Computed values

AgZrSe2 (P-3m1, no. 164) by HISS => elastic Debye temperature 229.0 K
CdCoP2O7 (P1, no. 1) by r²SCAN+U => nearest neighbours (P–O) 1.51 Å, nearest neighbours (Co–O) 2.08 Å, nearest neighbours (Cd–O) 2.21 Å
Ba3LaInO6 (R-3c) by DFT-r2SCAN => rms displacement along one axis at 0 K (Ba) 0.037 Å, rms displacement along one axis at 0 K (La) 0.034 Å, rms displacement along one axis at 0 K (In) 0.033 Å, rms displacement along one axis at 0 K (O) 0.064 Å
MnAuAsO (P4/nmm, no. 129) by DFT-r2SCAN => magnetic moment 0.00 μB/atom
W2NiP3 (C2/m, no. 12), (100) face, film 18.2 angstroms in thickness by DFT-PBEsol => computed band gap 0.00 eV
YbIn2Se4 (Cccm, no. 66), at 300 kelvin by r²SCAN+rVV10 => frequency below which heat is carried (50%) 28 cm-1, frequency below which heat is carried (90%) 110 cm-1
Y3Ru3Al (Cmcm) by DFT-r2SCAN => unscreened plasma energy of free electrons 2.60 eV, least unscreened plasma energy over polarisations 2.50 eV, lowest plasmon 12.99 eV, plasmonic quality −ε1/ε2 at 633 nm 0.07, sunlight absorbed by an opaque piece 41 %, daylight through a 10 nm film 22 %
Ba2Pd(OH)6 (P21/c, no. 14) by DFT-r2SCAN => electron effective mass 6.40 m_e
lanthanum tristannide (110)/tricalcium tungstate (10-1) interface by r²SCAN+rVV10 (remark: this method failed a lab check: work of separation) => work of separation 1.10 J/m²
manganese(II) fluoride (100) deposited on rhombohedral alumina(01-12) by r²SCAN+rVV10 with HSE06 band edges => valence offset (film less substrate) 1.82 eV, conduction offset (film less substrate) -1.56 eV
monoclinic BaSi2O5, valence-band holes by r²SCAN + spin-orbit coupling (remark: The holes are so heavy that they may hop rather than move in bands, which the calculation assumes) => Seebeck coefficient at 300 K (doping 1e+18 per cm³) 675 μV/K, Seebeck coefficient at 300 K (doping 1e+19 per cm³) 477 μV/K, Seebeck coefficient at 300 K (doping 1e+20 per cm³) 281 μV/K
NbVO4 (I41md, no. 109), 2p core orbital of vanadium, reference: vanadium, in space group 229 by DFT-r2SCAN => initial state part of the shift 0.54 eV
Pd2MnSi (Cmcm, no. 63) by DFT-r2SCAN => volume 14.6 Å³/atom
ZrSnO4 (Cmmm, no. 65) by Boltzmann equation in r²SCAN => share of the lattice thermal conductivity that is tunnelling between modes at 300 K by the Boltzmann equation in r2SCAN 1.23 %, ratio of the best direction's lattice thermal conductivity to the worst's at 300 K by the Boltzmann equation in r2SCAN 1.62, lattice thermal conductivity in its worst direction at 300 K by the Boltzmann equation in r2SCAN 24.21 W/(m K), mean width of the phonons, as a share of their frequency, at 300 K by the Boltzmann equation in r2SCAN 1.27 %, mean lattice thermal conductivity at 300 K by the Boltzmann equation in r2SCAN 29.75 W/(m K), mean lattice thermal conductivity in r2SCAN at 300 K in grains of 20 nm 9.47 W/(m K)
Ni2RuZnN (P4/mmm, no. 123) by DFT-r2SCAN => permittivity at 633 nm (ε1) 0.72, permittivity at 633 nm (ε2) 17
szomolnokite (FeSO4·H2O) (C2/c, no. 15) by HSEsol => formation energy -1.49 eV/atom [experimental value: formation enthalpy = -297.3 kcal/mol for FeSO4(H2O) (szomolnokite)]
tungsten disilicide deposited on beryllium telluride (110) by DFT-r2SCAN => interface energy 2.19 J/m²
B19 WIr (Pmma) by PET-OMat-S (machine-learned potential) (remark: without LO-TO splitting) => highest zone-center phonon 177 cm-1
K2BiWO4(PO4) (Ibca, no. 73) by DFT-r2SCAN => electron mass (along a) 1.5 m_e, electron mass (along b) 2.3 m_e
a-(In2O3)0.43(Ga2O3)0.133(ZnO)0.266(SiO2)0.172 by r²SCAN+rVV10 (remark: a learned potential made the glass; this method failed its lab check; its conductivities tend to be low) => Allen-Feldman thermal conductivity (100 K) 0.429 W/(m K), Allen-Feldman thermal conductivity (150 K) 0.553 W/(m K), Allen-Feldman thermal conductivity (200 K) 0.635 W/(m K), Allen-Feldman thermal conductivity (250 K) 0.691 W/(m K), Allen-Feldman thermal conductivity (400 K) 0.775 W/(m K), Allen-Feldman thermal conductivity (500 K) 0.801 W/(m K)
CdZn4Se4S (Imm2), Zn vacancy, site 4d at 0 0.2 0.02, in the growth that favours it most by r²SCAN with HSE06 band edges (remark: further charges may be stable) => formation energy with Fermi level in mid gap 1.31 eV
Ti2Ni2GeSi (R3m, no. 160) by DFT-r2SCAN => lowest optical phonon at the zone centre (negative if imaginary) 97.27 cm⁻¹
Pt3CrO8 (P63mc) by DFT-r2SCAN => states at Fermi level with spin-orbit coupling 0.15 per eV per atom, cohesive energy with spin-orbit coupling 4.40 eV/atom
Ga2SiSe (I-42d, no. 122), point defect H_i, growth conditions giving the lowest defect formation energy by r²SCAN with HSE06 band edges => formation energy with Fermi level at valence band top (charge +1) 0.75 eV, formation energy with Fermi level at valence band top (charge -1) 2.84 eV
ZrNF (P21/c) by DFT-r2SCAN => shear modulus 66 GPa, Young's modulus 173 GPa
Li2CrV(PO4)2(OH)2 (P-1, no. 2) by r²SCAN + spin-orbit coupling => magnetic anisotropy constant 0.033 MJ/m³, magnetic anisotropy energy 0.018 meV per magnetic atom, spin magnetisation 0.34 T
Pr6Fe13Tl (I4/mcm, no. 140) by DFT-r2SCAN => sizes of spin moments without 4f moments (with spin-orbit coupling, Pr) 0.31 μB, net spin moment without 4f moments (with spin-orbit coupling) 30.12 μB per formula unit
K3BeCl5 (I4/mcm, no. 140) by r²SCAN+rVV10 => field gradient Vzz (Be) -0.031 ×10²¹ V/m², field gradient's asymmetry (Be) 0.00, quadrupole coupling size (Be) 0.040 MHz, highest NQR line (Be) 0.020 MHz
Zr8Co2Ru (C2/m) by DFT-r2SCAN => elastic constant (C11) 159 GPa, elastic constant (C12) 99.9 GPa, elastic constant (C13) 91.6 GPa, elastic constant (C22) 166 GPa, elastic constant (C23) 98.0 GPa, elastic constant (C33) 162 GPa
CoCrCl6 (C2, no. 5) by DFT-HSE06 => sizes of the largest moments within atomic spheres (Cr) 2.74 μB
Cu(C2SO4F3)2·4H2O (P-1) by r²SCAN+U+rVV10 => quadrupole coupling size (S) 18.6 MHz, highest NQR line (S) 9.30 MHz
Cs5Nb2S4Cl9 (Immm, no. 71), point defect O_Cl, 8l Wyckoff site, x = 0, y = 0.25, z = 0.13 by DFT-HSE06 => transition level above valence band (0/-1) 1.04 eV, transition level below conduction band (0/-1) 1.64 eV